First-principles data

According to PBE, TlSn2IrS6 (P63/mcm) has a net magnetic moment μ of 0.00 μB/atom. At the SevenNet-0+D3(BJ) (machine-learned potential) level, ordered Sc<sub>0.5</sub>Al<sub>0.5</sub>N (R3m, No. 160) (uniaxial strain ∥ [1-100]: +1%, transverse dimensions constant) shows an E<sub>strained</sub> − E<sub>unstrained</sub> of 1.031 meV per atom and a σ (uniaxial, tension positive) of 2.651 GPa. According to r2SCAN+rVV10, magnesium indium selenide (MgIn<sub>2</sub>Se<sub>4</sub>) (R-3m, No. 166) has a crystal density of 4.98 g/cm³ and an atomisation energy per atom of 3.47 eV/atom. At the PBEsol+DMFT at 600 K with a fixed double counting level, Lu6Co23 (Fm-3m) (double counting: fixed, kelvin: 600) shows a magnetic-ion character at the poorer band edge in DMFT, set to 0 if gapless or if a wide band determines the gap of 0.0 % and a site-averaged persistent magnetic moment μ_Co in DMFT of 0.7 μB.